DFT results

orthorhombic Ca2Ni5Cu5 in Pmmm; r²SCAN; stiffness matrix element C44: 55.0 GPa; stiffness matrix element C55: 57.1 GPa; stiffness matrix element C66: 66.3 GPa